compound & symmetry & method & result \\
\hline
NbTiGa$_6$ & C2/m & PBEsol & unit-cell volume 246.8 Å³; number of atoms in the cell 16 \\
NbMoO4 & P1 & LDA & unit cell volume 67.53 Å³; number of formula units Z 1; volume per atom 11.25 Å³ \\
RhCoAl$_4$ & P4/mmm & MACE-MPA-0 (machine-learned potential) & volume of the unit cell (6 atoms) 94.47 Å³ \\
TaAu$_4$ & I4/mmm & r2SCAN & unit cell volume (Z = 2) 174.7 Å³ \\
Te$_2$GeO$_6$ & P2$_1$/c & SevenNet-l3i5 (machine-learned potential) & cell volume (Z = 2) 281.3 Å³ \\
clinoenstatite-type MgGeO$_3$ & - & rigid-ion Morse (force field) & unit cell volume (Z = 8) 464.2 Å³; volume per atom 11.61 Å³ \\
In4PAs2Sb & P-4m2 & LDA & volume of the unit cell (8 atoms) 223.5 Å³ \\
B$_4$NPAs$_2$ & Pmm2 & PBE+D3(BJ) & volume of the conventional unit cell (Z = 1) 118.0 Å³ \\
ZnMn2Te4 & Fd-3m & SevenNet-l3i5 (machine-learned potential) & conventional cell volume 1535 Å³; number of atoms in the cell 56 \\
OsBe$_3$ & Fm$\bar{3}$m & r2SCAN & conventional cell volume 153.8 Å³; number of formula units Z 4 \\
HfVO$_4$ & P2/c & PBEsol & cell volume (12 atoms) 121.6 Å³ \\
Fe$_3$CoGe$_2$ & P3m1 & r²SCAN+rVV10 & unit cell volume (Z = 1) 72.06 Å³ \\
Pb$_3$SnTe$_4$ & P4/mmm & PBE & volume of the unit cell (8 atoms) 278.5 Å³ \\
zinc-blende InAs & - & PBE & unit cell volume 239.7 Å³; number of formula units Z 4 \\
HfW$_{24}$O$_{50}$ & P3 & r²SCAN+U & cell volume 821.2 Å³; number of atoms in the cell 75; volume per atom 10.95 Å³ \\
alpha-LiAlO2 & R-3m & LDA & unit-cell volume (hexagonal axes, 12 atoms) 93.13 Å³ \\
Mo$_2$ZnC & P$\bar{6}$m2 & r2SCAN & cell volume V (Z = 1) 51.96 Å³; volume per atom 12.99 Å³ \\
NiCuAu$_6$ & I4/mmm & r2SCAN & unit-cell volume (16 atoms) 254.2 Å³ \\
hexagonal HoCo4C & P6/mmm & PBE & volume of the conventional unit cell 143.5 Å³; number of formula units Z 2 \\
Re$_3$Te$_2$Se$_2$Br & P$\bar{1}$ & PET-OMat-S+D3(BJ) (machine-learned potential) & cell volume V (Z = 2) 399.6 Å³ \\
Pb$_4$Ga & I4/mmm & PBE & unit cell volume (10 atoms) 294.4 Å³ \\
MgCd2Hg2Te5 & Cm & PET-OMat-S (machine-learned potential) & cell volume (20 atoms) 723.8 Å³ \\
CuMg$_2$Ni$_3$O$_6$ & Cm & r2SCAN & conventional cell volume (Z = 2) 219.6 Å³ \\
BaAgSb & P-62m & r²SCAN+rVV10 & unit cell volume (9 atoms) 269.1 Å³ \\
HfSiS & P4/nmm & r2SCAN & unit-cell volume 99.78 Å³; number of atoms in the cell 6 \\
ZnAl$_2$SiN$_4$ & Pm & PBEsol & conventional cell volume 83.33 Å³; number of formula units Z 1 \\
Bi15Sc16RuO48 & R3 & r2SCAN & unit-cell volume (hexagonal axes) 3262 Å³; number of atoms in the cell 240; volume per atom 13.59 Å³ \\
TiV$_4$Mo & F$\bar{4}$3m & PET-OMat-S (machine-learned potential) & unit cell volume (24 atoms) 349.1 Å³ \\
K4LiNp3O12 & Im-3m & r2SCAN & cell volume 614.0 Å³; number of atoms in the cell 40 \\
FePtNi & Imm2 & MACE-MPA-0 (machine-learned potential) & volume of the conventional unit cell 78.48 Å³; number of formula units Z 2 \\
MnNi$_2$Cu$_2$ & I4/mmm & PBEsol & cell volume V (Z = 2) 111.0 Å³ \\
In$_7$GaAs$_4$Bi$_4$ & Pm & PET-OMat-S (machine-learned potential) & cell volume (16 atoms) 543.0 Å³ \\